First-principles data

orthorhombic Sc2ZrRu2 (space group Cmmm, orthorhombic)
functional: r²SCAN
plasma frequency: 4.11 eV
rms Fermi velocity: 5.32 ×10⁵ m/s
resistivity times mean free path: 16.6 ×10⁻¹⁶ Ω m²
lowest plasma frequency: 3.72 eV
highest plasma frequency: 4.60 eV
resistivity times mean free path along best axis: 12.9 ×10⁻¹⁶ Ω m²

CaLa4Ga5 (space group P4/mmm)
functional: r²SCAN
plasma frequency: 3.58 eV
rms Fermi velocity: 5.30 ×10⁵ m/s
resistivity times mean free path: 23.3 ×10⁻¹⁶ Ω m²
lowest plasma frequency: 3.14 eV
highest plasma frequency: 3.78 eV
resistivity times mean free path along best axis: 20.1 ×10⁻¹⁶ Ω m²

Mg5Rh6Al (space group Immm)
functional: r²SCAN
plasma frequency: 6.26 eV
rms Fermi velocity: 7.22 ×10⁵ m/s
resistivity times mean free path: 9.30 ×10⁻¹⁶ Ω m²
lowest plasma frequency: 6.14 eV
highest plasma frequency: 6.34 eV
resistivity times mean free path along best axis: 9.11 ×10⁻¹⁶ Ω m²

La4Y3In4 (space group Immm)
functional: r²SCAN
plasma frequency: 2.68 eV
rms Fermi velocity: 3.21 ×10⁵ m/s
resistivity times mean free path: 25.6 ×10⁻¹⁶ Ω m²
lowest plasma frequency: 1.36 eV
highest plasma frequency: 4.00 eV
resistivity times mean free path along best axis: 12.9 ×10⁻¹⁶ Ω m²

hexagonal Y3Rh2Sn3 (space group P-62m, hexagonal)
functional: r²SCAN
plasma frequency: 4.08 eV
rms Fermi velocity: 4.93 ×10⁵ m/s
resistivity times mean free path: 16.8 ×10⁻¹⁶ Ω m²
lowest plasma frequency: 3.30 eV
highest plasma frequency: 5.30 eV
resistivity times mean free path along best axis: 10.6 ×10⁻¹⁶ Ω m²

tetragonal CaAu6Ga (space group P4/mmm, tetragonal)
functional: r²SCAN
plasma frequency: 4.90 eV
rms Fermi velocity: 7.51 ×10⁵ m/s
resistivity times mean free path: 17.5 ×10⁻¹⁶ Ω m²
lowest plasma frequency: 3.90 eV
highest plasma frequency: 5.33 eV
resistivity times mean free path along best axis: 15.6 ×10⁻¹⁶ Ω m²

tetragonal RhIn5 (space group I4/mcm, tetragonal)
functional: r²SCAN
plasma frequency: 3.90 eV
rms Fermi velocity: 5.68 ×10⁵ m/s
resistivity times mean free path: 19.8 ×10⁻¹⁶ Ω m²
lowest plasma frequency: 3.46 eV
highest plasma frequency: 4.67 eV
resistivity times mean free path along best axis: 14.0 ×10⁻¹⁶ Ω m²

orthorhombic CaPd3Bi (space group Imma, orthorhombic)
functional: r²SCAN
plasma frequency: 3.86 eV
rms Fermi velocity: 5.99 ×10⁵ m/s
resistivity times mean free path: 21.5 ×10⁻¹⁶ Ω m²
lowest plasma frequency: 2.88 eV
highest plasma frequency: 4.48 eV
resistivity times mean free path along best axis: 18.3 ×10⁻¹⁶ Ω m²

rhombohedral Li4MnU3Se8 (space group R-3m, rhombohedral)
functional: r²SCAN
plasma frequency: 1.53 eV
rms Fermi velocity: 3.34 ×10⁵ m/s
resistivity times mean free path: 70.9 ×10⁻¹⁶ Ω m²
lowest plasma frequency: 0.37 eV
highest plasma frequency: 1.86 eV
resistivity times mean free path along best axis: 48.3 ×10⁻¹⁶ Ω m²

orthorhombic Ba2AuGe3 (space group Fmmm, orthorhombic)
functional: r²SCAN
plasma frequency: 1.46 eV
rms Fermi velocity: 3.95 ×10⁵ m/s
resistivity times mean free path: 104 ×10⁻¹⁶ Ω m²
lowest plasma frequency: 1.05 eV
highest plasma frequency: 1.88 eV
resistivity times mean free path along best axis: 70.7 ×10⁻¹⁶ Ω m²

hexagonal lanthanum aluminum germanide (space group P6_3/mmc, hexagonal)
functional: r²SCAN
plasma frequency: 2.69 eV
rms Fermi velocity: 4.91 ×10⁵ m/s
resistivity times mean free path: 35.2 ×10⁻¹⁶ Ω m²
lowest plasma frequency: 2.32 eV
highest plasma frequency: 2.86 eV
resistivity times mean free path along best axis: 31.6 ×10⁻¹⁶ Ω m²

rhombohedral Ca2Rh3In (space group R-3m, rhombohedral)
functional: r²SCAN
plasma frequency: 3.84 eV
rms Fermi velocity: 4.61 ×10⁵ m/s
resistivity times mean free path: 16.3 ×10⁻¹⁶ Ω m²
lowest plasma frequency: 3.62 eV
highest plasma frequency: 4.24 eV
resistivity times mean free path along best axis: 15.1 ×10⁻¹⁶ Ω m²

hexagonal LaRhTl (space group P-62m, hexagonal)
functional: r²SCAN
plasma frequency: 3.20 eV
rms Fermi velocity: 3.48 ×10⁵ m/s
resistivity times mean free path: 18.1 ×10⁻¹⁶ Ω m²
lowest plasma frequency: 2.78 eV
highest plasma frequency: 3.92 eV
resistivity times mean free path along best axis: 12.6 ×10⁻¹⁶ Ω m²

HfPd5Cu2 (space group I4/mmm)
functional: r²SCAN
plasma frequency: 2.90 eV
rms Fermi velocity: 5.66 ×10⁵ m/s
resistivity times mean free path: 38.3 ×10⁻¹⁶ Ω m²
lowest plasma frequency: 2.66 eV
highest plasma frequency: 3.34 eV
resistivity times mean free path along best axis: 32.5 ×10⁻¹⁶ Ω m²

rhombohedral BaSr2Zn2Si2 (space group R-3m, rhombohedral)
functional: r2SCAN+rVV10
plasma frequency: 1.82 eV
rms Fermi velocity: 3.59 ×10⁵ m/s
resistivity times mean free path: 55.5 ×10⁻¹⁶ Ω m²
lowest plasma frequency: 1.54 eV
highest plasma frequency: 1.94 eV
resistivity times mean free path along best axis: 48.5 ×10⁻¹⁶ Ω m²

tetragonal Y2Ir4GeSi3 (space group P-4m2, tetragonal)
functional: r²SCAN
plasma frequency: 4.03 eV
rms Fermi velocity: 5.12 ×10⁵ m/s
resistivity times mean free path: 16.4 ×10⁻¹⁶ Ω m²
lowest plasma frequency: 2.11 eV
highest plasma frequency: 4.71 eV
resistivity times mean free path along best axis: 12.2 ×10⁻¹⁶ Ω m²

La2Co2Al2C (space group C2/m)
functional: r²SCAN
plasma frequency: 1.98 eV
rms Fermi velocity: 2.59 ×10⁵ m/s
resistivity times mean free path: 34.6 ×10⁻¹⁶ Ω m²
lowest plasma frequency: 1.63 eV
highest plasma frequency: 2.15 eV
resistivity times mean free path along best axis: 30.0 ×10⁻¹⁶ Ω m²

hexagonal Ti3C2Sb (space group P6_3/mmc, hexagonal)
functional: r²SCAN
plasma frequency: 4.61 eV
rms Fermi velocity: 5.25 ×10⁵ m/s
resistivity times mean free path: 13.3 ×10⁻¹⁶ Ω m²
lowest plasma frequency: 2.71 eV
highest plasma frequency: 5.31 eV
resistivity times mean free path along best axis: 10.1 ×10⁻¹⁶ Ω m²

orthorhombic Ni5Sb (space group Cmmm, orthorhombic)
functional: r²SCAN
plasma frequency: 4.02 eV
rms Fermi velocity: 2.48 ×10⁵ m/s
resistivity times mean free path: 9.91 ×10⁻¹⁶ Ω m²
lowest plasma frequency: 3.70 eV
highest plasma frequency: 4.56 eV
resistivity times mean free path along best axis: 8.35 ×10⁻¹⁶ Ω m²

monoclinic Au4In (space group P2_1/c, monoclinic)
functional: r²SCAN
plasma frequency: 5.81 eV
rms Fermi velocity: 10.0 ×10⁵ m/s
resistivity times mean free path: 15.7 ×10⁻¹⁶ Ω m²
lowest plasma frequency: 5.07 eV
highest plasma frequency: 6.53 eV
resistivity times mean free path along best axis: 13.6 ×10⁻¹⁶ Ω m²

orthorhombic Ca3Pd2Ge3 (space group Cmcm, orthorhombic)
functional: r²SCAN
plasma frequency: 3.35 eV
rms Fermi velocity: 3.82 ×10⁵ m/s
resistivity times mean free path: 19.0 ×10⁻¹⁶ Ω m²
lowest plasma frequency: 2.51 eV
highest plasma frequency: 4.43 eV
resistivity times mean free path along best axis: 11.5 ×10⁻¹⁶ Ω m²

Hf3CrCo8 (space group R3m)
functional: r²SCAN
plasma frequency: 2.43 eV
rms Fermi velocity: 1.77 ×10⁵ m/s
resistivity times mean free path: 16.9 ×10⁻¹⁶ Ω m²
lowest plasma frequency: 1.79 eV
highest plasma frequency: 2.70 eV
resistivity times mean free path along best axis: 14.7 ×10⁻¹⁶ Ω m²

LaIn2Ge (space group P4mm)
functional: r²SCAN
plasma frequency: 3.69 eV
rms Fermi velocity: 6.72 ×10⁵ m/s
resistivity times mean free path: 25.0 ×10⁻¹⁶ Ω m²
lowest plasma frequency: 2.37 eV
highest plasma frequency: 4.20 eV
resistivity times mean free path along best axis: 19.9 ×10⁻¹⁶ Ω m²

La5InAl4 (space group P4/mmm)
functional: r²SCAN
plasma frequency: 2.90 eV
rms Fermi velocity: 5.43 ×10⁵ m/s
resistivity times mean free path: 38.9 ×10⁻¹⁶ Ω m²
lowest plasma frequency: 2.58 eV
highest plasma frequency: 3.04 eV
resistivity times mean free path along best axis: 33.8 ×10⁻¹⁶ Ω m²

tetragonal Cr2CoIr (space group P4/mmm, tetragonal)
functional: r²SCAN
plasma frequency: 5.47 eV
rms Fermi velocity: 3.83 ×10⁵ m/s
resistivity times mean free path: 6.96 ×10⁻¹⁶ Ω m²
lowest plasma frequency: 5.45 eV
highest plasma frequency: 5.48 eV
resistivity times mean free path along best axis: 6.90 ×10⁻¹⁶ Ω m²

monoclinic TaFe2Pt8 (space group C2/m, monoclinic)
functional: r²SCAN
plasma frequency: 2.92 eV
rms Fermi velocity: 2.73 ×10⁵ m/s
resistivity times mean free path: 17.9 ×10⁻¹⁶ Ω m²
lowest plasma frequency: 2.74 eV
highest plasma frequency: 3.03 eV
resistivity times mean free path along best axis: 15.2 ×10⁻¹⁶ Ω m²

hexagonal La2Mn3Cu9As7 (space group P-6, hexagonal)
functional: r²SCAN
plasma frequency: 1.02 eV
rms Fermi velocity: 3.17 ×10⁵ m/s
resistivity times mean free path: 158 ×10⁻¹⁶ Ω m²
lowest plasma frequency: 0.75 eV
highest plasma frequency: 1.41 eV
resistivity times mean free path along best axis: 83.9 ×10⁻¹⁶ Ω m²

hexagonal Zr5Pb3P (space group P6_3/mcm, hexagonal)
functional: r²SCAN
plasma frequency: 2.50 eV
rms Fermi velocity: 3.25 ×10⁵ m/s
resistivity times mean free path: 26.8 ×10⁻¹⁶ Ω m²
lowest plasma frequency: 2.20 eV
highest plasma frequency: 3.02 eV
resistivity times mean free path along best axis: 19.0 ×10⁻¹⁶ Ω m²

tetragonal La2MgSnN (space group P4/mmm, tetragonal)
functional: r²SCAN
plasma frequency: 3.54 eV
rms Fermi velocity: 4.95 ×10⁵ m/s
resistivity times mean free path: 19.7 ×10⁻¹⁶ Ω m²
lowest plasma frequency: 3.38 eV
highest plasma frequency: 3.84 eV
resistivity times mean free path along best axis: 17.3 ×10⁻¹⁶ Ω m²

orthorhombic Mg2RhIn3 (space group Pmma, orthorhombic)
functional: r²SCAN
plasma frequency: 4.39 eV
rms Fermi velocity: 6.88 ×10⁵ m/s
resistivity times mean free path: 18.9 ×10⁻¹⁶ Ω m²
lowest plasma frequency: 3.61 eV
highest plasma frequency: 5.36 eV
resistivity times mean free path along best axis: 13.5 ×10⁻¹⁶ Ω m²

SrY4Ag5 (space group P4/mmm)
functional: r²SCAN
plasma frequency: 4.13 eV
rms Fermi velocity: 5.16 ×10⁵ m/s
resistivity times mean free path: 15.4 ×10⁻¹⁶ Ω m²
lowest plasma frequency: 3.10 eV
highest plasma frequency: 4.56 eV
resistivity times mean free path along best axis: 12.9 ×10⁻¹⁶ Ω m²

CrCo2Pd6 (space group Fmmm)
functional: r²SCAN
plasma frequency: 5.43 eV
rms Fermi velocity: 5.00 ×10⁵ m/s
resistivity times mean free path: 9.93 ×10⁻¹⁶ Ω m²
lowest plasma frequency: 5.04 eV
highest plasma frequency: 5.67 eV
resistivity times mean free path along best axis: 8.72 ×10⁻¹⁶ Ω m²